Within r2SCAN+SOC, CaFeCoAs2 (space group #119) is found to have a MAE density of 0.96 MJ/m³ and a magnetic anisotropy energy (MAE) of 0.26 meV per magnetic atom.

CaMn2F6 (space group #136) was studied in r2SCAN+rVV10, where its largest atomic magnetic moment equals 4.22 Bohr magnetons, its Js equals 0.00 T and its energy of the lowest non-ferromagnetic order relative to the ferromagnetic state equals -21 meV per magnetic atom.

A N dopant on a Se site (N_Se) in ordered Mg0.75Hg0.25Se (space group #215) was studied in r2SCAN+rVV10 with HSE06 band edges (remark: further charges may be stable), where its number of unpaired electrons per defect of charge +3 equals 0.00, its number of unpaired electrons per defect of charge +1 equals 0.00, its number of unpaired electrons per defect of charge 0 equals 1 and its number of unpaired electrons per defect of charge -1 equals 0.00.

Within phonons at Γ and the response to a field (r2SCAN), Zr2N2Se (space group #194) is found to have a total (electronic + ionic) dielectric constant passed to AMSET of 22.9 and a polar phonon effective energy ħω_eff of 59 meV.